First-principles data

crystal, symmetry, method, remark, result
cubic K₂LiAlH₆, "Fm3̄m, No. 225", GGA-PBE, -, total spin moment 0.00 μB per formula unit
monoclinic FeMoSi₂, "P2₁, No. 4", GGA-PBE, -, net magnetic moment 0.50 μB/formula unit
D03 Fe3Ga, Fm-3m, GGA-PBEsol, -, magnetic moment 5.89 μB/formula unit
triclinic K₂HgCd₃Te₅, "P1̄, No. 2", r²SCAN, -, total spin moment per formula unit 0.00 μB
rhombohedral Li₇F, "R3̄m, No. 166", r2SCAN+rVV10, -, total magnetic moment 0.00 μB per formula unit
trigonal Bi₃SCl₇, "P3m1, No. 156", r2SCAN+rVV10, -, magnetic moment 0.00 μB per formula unit
hexagonal GdAgGe, "P6̄2m, No. 189", rVV10, -, magnetic moment per formula unit 7.03 μB
Rh2Ni3, I4/mmm, r²SCAN, doubtful: two programs disagree under PBEsol, net moment per formula unit 4.42 μB
cubic V₆InSn, "Pm3̄, No. 200", r²SCAN, -, net magnetic moment 0.00 μB/formula unit
trigonal VInPF₆, "P3, No. 143", optB88-vdW+U, another spin order may be lower, net moment per formula unit 3.00 μB
perovskite strontium germanate, -, r2SCANh, -, magnetic moment 0.00 μB/formula unit
HgHCl, P4/nmm, r2SCAN+D4, -, magnetic moment per formula unit 0.00 μB
hexagonal KAu₅, "P6/mmm, No. 191", r²SCAN, -, net moment 0.00 μB/formula unit
orthorhombic silver oxide (Ag₂O), "Immm, No. 71", GGA-PBE, -, magnetic moment 0.00 μB per formula unit
rhombohedral Hf₄Pb₂C₃, "R3̄m, No. 166", r²SCAN, -, total spin moment 0.00 μB per formula unit
Ca14Ti13H4O38, Pm, r2SCAN+U, -, total spin moment per formula unit 0.00 μB